Crystal  Space group  Case  Method  Remark  Result
FrPb2F5  I4/mmm  -  r2SCAN+rVV10  -  mean Bader charge (Fr) 0.93 e; mean Bader charge (Pb) 1.56 e; mean Bader charge (F) -0.81 e
Mg2NF  I4_1/amd, No. 141  -  GW (G0W0@r2SCAN)  -  calculated least direct gap 4.73 eV; quasiparticle weight at valence top 0.78; quasiparticle weight at conduction bottom 0.84
glassy 36.1Al2O3–63.9HfO2 (mol%)  -  -  r2SCAN+rVV10  a learned potential made the glass  electronic dielectric constant 3.63; static dielectric constant 13.8
PdCr2O6  P42/mnm  -  r2SCAN+U  -  volume 10 Å³ per atom
Ag3SbBr2Cl6  C2/m  -  r2SCAN+rVV10  -  formation energy -0.7 eV per atom
AgZnGaTe3  Cm, No. 8  conduction-band electrons  r2SCAN+SOC  The undoped crystal's own electrons and holes change the coefficient by 10 μV/K or more up to 10¹⁸ per cm³ at 600 K and up to 10¹⁹ at 900 K, and the second set's often at heavier doping and lower temperature too. Those values hang on the gap, and on giving electrons and holes the same relaxation time. r2SCAN usually makes a gap too narrow. HSE06 gives these bands a gap of 0.83 eV  Seebeck coefficient at 600 K (doping 1e+18 per cm³) -392 μV/K; Seebeck coefficient at 600 K (doping 1e+19 per cm³) -252 μV/K; Seebeck coefficient at 600 K (doping 1e+20 per cm³) -131 μV/K
La2NiSb4  P-4m2, No. 115  -  r2SCAN meta-GGA  -  resistivity rise at 300 K 0.35 % per K; resistivity at 77 K 7.7 μΩ cm; resistivity of 8nm wire along best of three axes at 300 K 41 μΩ cm; current weighted mean free path at 300 K 5.2 nm; Drude lifetime at 300 K 9.7 fs; electronic thermal conductivity by Wiedemann Franz at 300 K 19 W/(m K)
Mn2NbO3(PO4)  Cm, No. 8  at 300 K  r2SCAN+U  -  frequency below which heat is carried (50%) 64 cm-1; frequency below which heat is carried (90%) 199 cm-1
CaF2  Fm-3m  interstitial F next to interstitial H  HSE06 hybrid DFT  -  binding energy (positive if they attract) (Fermi level at mid-gap) 1.48 eV; binding energy (positive if they attract) (Fermi level at the conduction band's bottom) -0.35 eV; binding energy (positive if they attract) (between neutral defects) 5.90 eV
Ag2ZnAlF7  Imma, No. 74  F vacancy (VF), site 4e at 0 0.25 0.86, in the growth that favours it most  r2SCAN with HSE06 band edges  -  formation energy with Fermi level in mid gap 1.08 eV
CuClI  C2/m, No. 12  two-dimensional structure, 2 layers  rev-vdW-DF2  -  cleavage energy 0.3 J/m²
C12H24MgO2  P-1, No. 2  p-type conduction  r2SCAN+SOC  The holes are so heavy that they may hop rather than move in bands, which the calculation assumes  highest power factor over relaxation time (300 K) 1.3 ×10¹⁰ W/(m K² s); highest power factor over relaxation time (600 K) 0.71 ×10¹⁰ W/(m K² s); highest power factor over relaxation time (900 K) 0.70 ×10¹⁰ W/(m K² s)